| Crystal | Space group | System | Method | Remark | Result |
|---|---|---|---|---|---|
| IrNi₂ | Cmcm | - | r²SCAN | - | nickel 3d occupation number per atom 8.7; occupied Ni 3d band center relative to the Fermi level -2.24 eV; iridium 5d occupation number per atom 8.0; occupied Ir 5d band center relative to the Fermi level -3.57 eV |
| FeHf₆Zr₂ | P6̄2m | - | r²SCAN | - | E_form 0.05 eV per atom |
| LiNpSb2 | P4/nmm | - | r²SCAN | - | atomic volume 25.4 Å³/atom |
| BaV(BF4)F6 | Pnma | - | r²SCAN shifted to the HSE06 gap | - | static index of refraction (electronic only) 1.53; high-frequency dielectric constant 2.33; index of refraction at 589 nm 1.55; optical anisotropy Δn in the long-wavelength limit 0.009; Δn(589 nm) 0.011; Abbe's number 30 |
| Sc6SiS4 | Cmcm | - | r²SCAN | - | mean Sc Bader volume 12.2 Å³; mean Si Bader volume 33.7 Å³; mean S Bader volume 24.6 Å³ |
| amorphous Al3O3N | - | Au on Al's site, mean over sites | HSE06 | this method missed its lab check in oxides; a learned potential made the glass; only 3 of 6 sites gave a value | vertical transition level (+1 → 0) relative to the valence band maximum 2.62 eV; vertical transition level (+1 → 0), depth below the conduction band minimum 2.05 eV |
| C₃NY₈ | R3̄m | (0001)-oriented surface, top layer 4 Y, then C₃N | r²SCAN+rVV10 | - | work function Φ 3.82 eV |
| Cu₂GaZr₂ | P4/mbm | - | r²SCAN | - | σ_abs/V for a small spherical nanoparticle in water at λ = 400–700 nm 17 μm²/μm³; σ_abs/V for a small spherical nanoparticle in water at λ = 700–1350 nm 5.1 μm²/μm³ |